Calculated properties

Formula; Symmetry; Case; Functional; Remark; Result
cubic double perovskite TaYbBa2O6; -; -; r2SCAN meta-GGA; -; magnetization M 0.10 μB/atom
C8H8Cu2N8; No. 14; O dopant on a N site, defect on 4e at 0.06, 0.2, 0.72, at the chemical potentials of the phases the host would decompose to; r2SCAN+rVV10 with HSE06 band edges; -; "defect formation energy at the valence band maximum (q = +1) -0.17 eV; defect formation energy at the valence band maximum (q = 0) 2.22 eV; defect formation energy at the valence band maximum (q = -1) 6.12 eV"
Er-Zn compound ErZn3; No. 62; -; r2SCAN meta-GGA; -; "plasma energy ħω_p 3.87 eV; root-mean-square Fermi velocity 5.05 ×10⁵ m/s; ρ0λ product 17.5 ×10⁻¹⁶ Ω m²; min. plasma freq. 3.26 eV; maximum plasma frequency 4.44 eV; ρ0λ along the best axis 13.3 ×10⁻¹⁶ Ω m²"
CdZnTe2(110)–Yb3Si5 interface; -; -; r2SCAN with HSE06 band edges; "this method failed a lab check: a barrier's change between two contacts on one III–V crystal; this method failed a lab check: a barrier's change between two nitrides or other such compounds on Si or Ge"; "n-type Schottky barrier height 0.275 eV; p-type Schottky barrier height 1.20 eV"
Lu6Y6Ni2CuGa3Ge6; P21/m; (001) surface; RPBE; -; energy of nitrogen adsorption with the revised Perdew–Burke–Ernzerhof (RPBE) functional -0.95 eV
Y-Rh-Pd compound Y4Rh3Pd; No. 123; -; r2SCAN meta-GGA; -; "n(Y 4d) per atom summed over filled states 2.0; mean energy of the filled yttrium 4d states measured from the Fermi level -2.56 eV; n(Rh 4d) per atom summed over filled states 8.4; mean energy of the filled rhodium 4d states measured from the Fermi level -2.46 eV; n(Pd 4d) per atom summed over filled states 9.3; mean energy of the filled palladium 4d states measured from the Fermi level -3.60 eV"
Ni-Ga-Sn compound NiGaSn; No. 216; -; PBEsol with spin–orbit coupling; -; "Tc (μ* = 0.10) 0.19 K; Tc (μ* = 0.16) 0.00 K"
rock salt-type sodium chloride (110)/gold(001) interface; -; -; r2SCAN+rVV10; this method failed a lab check: a work of adhesion's change between two substrates; "work of interfacial separation per unit area 0.51 J/m²; Wad (capped at 2γ_metal) 0.51 J/m²; contact angle 129 deg"
SrAu2O4; I41/a; (110) surface, ending in half a plane of Au over O, from the bulk band edges; HSE06 hybrid DFT; -; E_vac − E_VBM 7.45 eV
triclinic V2Sr2O7; -; conduction-band electrons; HSE06 with spin–orbit coupling; The electrons are so heavy that they may hop rather than move in bands, which the calculation assumes; "Seebeck coefficient at 300 K and a carrier concentration of 1e+18 cm⁻³ -716 μV K⁻¹; Seebeck coefficient at 300 K and a carrier concentration of 1e+19 cm⁻³ -518 μV K⁻¹; Seebeck coefficient at 300 K and a carrier concentration of 1e+20 cm⁻³ -319 μV K⁻¹; Seebeck coefficient at 300 K and a carrier concentration of 1e+21 cm⁻³ -121 μV K⁻¹"
Ca3Ta2O8 (calcium tantalum oxide); No. 166; -; r2SCAN meta-GGA; -; CBM effective mass 0.46 m_e
TiTa5Ge3 (titanium tantalum germanide); No. 146; -; SG4; -; density of states N(E) averaged over approximately EF ± 0.2 eV 0.467 states/eV per atom
CuCr2P2N5; Cmc21; -; r2SCAN+rVV10; -; "ρ 4.92 g cm⁻³; energy relative to competing phases 168 meV per atom; cohesive energy per atom 4.70 eV/atom"
Rh2PbAs (rhodium lead arsenide); No. 26; -; MACE-MPA-0 (machine-learned potential); -; E_form -0.23 eV/atom
Fe13Al4Si9 (iron aluminum silicide); No. 83; -; r2SCAN meta-GGA; the magnetic order is undecided; magnetization M 0.03 μB/atom
wolframite-type MoMnO4; -; -1.5% (001) biaxial strain; PBEsol+U; -; calculated band-gap energy 0.80 eV
alpha-quartz SiO2; P3221; C on O's site next to Hf on Si's site; r2SCAN meta-GGA; "C_O–Hf_Si(+3) has rearranged away from the named sites; C_O–Hf_Si(+3) may not be converged; C_O–Hf_Si(+2) may not be converged; the host may rearrange around C_O–Hf_Si(+2); the host may rearrange around C_O–Hf_Si(+3)"; triple donor level (2+/3+) above Ev 0.03 eV
Hf4CN; No. 109; -; HSE12s; -; calculated band-gap energy 0.00 eV
K4ZnO3 (potassium zinc oxide); No. 2; -; r2SCAN meta-GGA; -; "average Bader volume of K 20.1 Å^3; average Bader volume of Zn 14.8 Å^3; average Bader volume of O 19.2 Å^3"
Y2Pt4CuSi3 (yttrium platinum copper silicide); No. 115; -; r2SCAN meta-GGA; -; volume 17.2 A^3/atom
Ir4BSi; C2/m; -; MACE-MPA-0 (machine-learned potential); -; E_form -0.22 eV/atom
Y-Ag compound Y5Ag; No. 123; (101) face, d_slab = 13.6 Å; r2SCAN meta-GGA; -; surface formation energy 1.15 J/m²
CaLaGe3 (calcium lanthanum germanide); No. 63; -; r2SCAN meta-GGA; -; "real part ε1 of the complex permittivity for 633 nm light -2.9; imaginary part of the dielectric function at 633 nm 14"
tetradymite-type Sb2SeTe2; No. 166; -; SCAN+rVV10; -; E_form -0.16 eV/atom